DFT results

At the HSE06 hybrid DFT level, CsCu<sub>2</sub>P [I4<sub>1</sub>/amd] (at 2 GPa) shows a computed band gap E<sub>g</sub> of 1.57 eV. According to r2SCAN meta-GGA, a neutral Al vacancy in Ti2AlC MAX phase [P63/mmc] (Al-rich) has a formation energy of the unrelaxed defect of 3.15 eV and a ΔM<sub>net</sub> of 0.0 μ_B. According to r2SCAN meta-GGA, La<sub>8</sub>PdAu<sub>2</sub> [C2/m] has a C<sub>abs</sub>/V of a small sphere in water (400–700 nm) of 19 μm²/μm³ and a C<sub>abs</sub>/V of a small sphere in water (700–1350 nm) of 3.9 μm²/μm³. According to HSE06 hybrid DFT, a neutral Pd vacancy in Ba4PtPdBr2 [P2/m] (32-atom cell, from the pure elements) (remark: doubtful: it includes the strain energy of another functional's geometry) has a ΔE<sub>f</sub> of 1.40 eV. According to rVV10, AlGa<sub>3</sub>Se<sub>8</sub> [P1] has a V/N of 26.4 A^3/atom. According to r2SCAN+U+rVV10, K4Mn3Cl10 [I4/mmm] has a V/N of 26.0 A^3/atom. At the r2SCAN meta-GGA level, PbFCl-type SmOCl (at 600 K) shows a 3rd-order/2nd-order force ratio in percent for thermal displacements with classical statistics of 20, a Γ<sub>4ph</sub> as a percentage of Γ<sub>total</sub> for heat-carrying phonons of 16 and a tunnelling contribution as a percentage of thermal conductivity of 7. At the r2SCAN meta-GGA level, the O 1s core level of C12A7 electride (Ca<sub>6</sub>Al<sub>7</sub>O<sub>16</sub>) (reference: IrO2, in space group 136) shows a binding energy below the Fermi energy of 532.05 eV, a BE shift of 2.05 eV, a ΔBE (initial-state contribution) of 0.49 eV and a final-state contribution to the CLS of 1.56 eV. According to r2SCAN+rVV10, α-Li<sub>2</sub>O (111) grown on hexagonal WSe<sub>2</sub> (0001) has a work per unit area to separate the interface into two free surfaces of 0.361 J/m2, a shortest interatomic distance across the interface of 3.12 angstrom and an interface dipole Δ of -0.617 eV. At the r2SCAN, for the best-conducting or the mean polarisation level, Ti<sub>6</sub>SnSb [Pm-3] (remark: above a zero of ε1 at 0.40 eV that is too damped to count) shows an energy of the first plasmon for the polarisation of highest conductivity or averaged over polarisations of 17.02 eV. At the r2SCAN+rVV10 level, orthorhombic ZrGe<sub>2</sub> (010) grown on full-Heusler Co<sub>2</sub>FeAl (110) shows a work per unit area to separate the interface into two free surfaces of 3.39 J/m2, a shortest interatomic distance across the interface of 2.37 angstrom and a Φ(ZrGe<sub>2</sub>) − Φ(Co<sub>2</sub>FeAl) of 0.322 eV. At the r2SCAN with HSE06 band edges level, an O dopant on an As site (O<sub>As</sub>) in LaZn<sub>3</sub>As<sub>3</sub> [Pnma] (site 4c at 0.41 0.25 0.38) shows a transition level ε(+/0) measured from the VBM of 0.44 eV and a transition level ε(+/0) measured down from the CBM of 0.01 eV.